Calculated properties

Within DFT (LDA), CsRbSn<sub>2</sub>I<sub>6</sub> (space group P4/mmm) is found to have a cell volume V of 448.1 Å³, a number of formula units Z of 1 and a volume per atom of 44.81 Å³.

ordered Ga<sub>0.5</sub>Al<sub>0.5</sub>Cl<sub>2</sub> (space group Pnna) was studied in DFT-r2SCAN, where its cell volume V (24 atoms) equals 665.5 Å³ and its volume per atom equals 27.73 Å³.

Dy2BiO2 (space group I4/mmm) was studied in DFT-r2SCAN, where its cell volume V equals 200.3 Å³ and its number of formula units Z equals 2.

Sr6Pb12(OH)4S15I2 (space group C2/m) was studied in vdW-DF3-opt2, where its cell volume V equals 2146 Å³, its number of atoms in the cell equals 86 and its volume per atom equals 24.95 Å³.

Within DFT-PBEsol, HfWTiC3 (space group P3m1) is found to have a cell volume V (6 atoms) of 64.30 Å³.

Within DFT-r2SCAN, Ca<sub>3</sub>TcO<sub>6</sub> (space group R-3) is found to have a cell volume V (hexagonal axes) of 822.6 Å³ and a number of atoms in the cell of 60.

Within SG4, ordered Cd<sub>0.25</sub>Mg<sub>0.75</sub>Te (space group Pmm2) is found to have a cell volume V of 267.9 Å³ and a number of atoms in the cell of 8.

Within DFT (LDA), KSnSe<sub>3</sub> (space group P-1) is found to have a cell volume V (10 atoms) of 293.9 Å³.

Within DFT-r2SCAN, L21 Pd<sub>2</sub>HfAl is found to have a cell volume V (16 atoms) of 260.5 Å³ and a volume per atom of 16.28 Å³.

Within HSE06+D3, Y4SeS3Cl4 (space group Fmm2) is found to have a cell volume V of 1329 Å³, a number of formula units Z of 4 and a volume per atom of 27.69 Å³.

Within DFT-HSE06, Cu<sub>3</sub>AgGa<sub>2</sub>Al<sub>2</sub>Te<sub>8</sub> (space group C2) is found to have a cell volume V of 910.5 Å³ and a number of formula units Z of 2.

Within DFT-r2SCAN, Fe<sub>5</sub>Co<sub>6</sub>Si (space group Immm) is found to have a cell volume V (24 atoms) of 271.4 Å³.